Task: estimate the r2SCAN result for Zr2Ni2AlSb [I-42d] (at 600 K).
Answer: lattice thermal conductivity κL in the a direction 6.1 W/(m K), lattice contribution to the b-axis thermal conductivity 6.1 W/(m K) and κL,c 5.6 W/(m K)